First-principles data

When NiTeO4 [#14] is calculated with r²SCAN+U shifted to the HSE06 gap, the refractive index at 589 nm (at 20° from c) is 2.09, the refractive index at 589 nm (along b) is 2.12 and the refractive index at 589 nm (at 43° from a) is 2.20.